Calculated properties

| crystal | space group | functional | real part of the dielectric function at 633 nm | imaginary part of the relative permittivity at 633 nm |
|---|---|---|---|---|
| AsC₂GeTi₄ | P6̄m2 | r²SCAN | 2.5 | 16 |
| Hf₆PdSe₂ | P6̄2m | r²SCAN | -2.1 | 23 |
| Au₄Ca₂CuGa₃ | P4̄m2 | r²SCAN | -14 | 14 |
| Ru₅Sc₂Si₂W | P4/mbm | r²SCAN | 22 | 29 |
| Bi₃Pd₁₂Sb | P4/mmm | r²SCAN | -7.1 | 35 |
| AuRh₂Y₂ | P4/mbm | r²SCAN | -0.92 | 27 |
| HfIn₂Ni₄Zr | P6̄m2 | r²SCAN | 5.4 | 11 |
| DyGa | Cmcm | r²SCAN | 2.5 | 15 |
| S₂Se₃SnY₆ | C2/m | r²SCAN | -0.49 | 6.5 |
| ZrAuGa | P-6m2 | r²SCAN | 12 | 27 |
| LaMg₂P₂ | P3̄m1 | r²SCAN | 6.2 | 2.5 |
| PdSiTi | P2₁/m | r²SCAN | 1.6 | 27 |